DFT results

Formula  Symmetry  Case  Theory  Surface electron affinity χ [eV]
Ca2ScWO6  P21/c  (010) surface, ending in O over O and Ca, from the bulk band edges  r2SCAN+U  3.22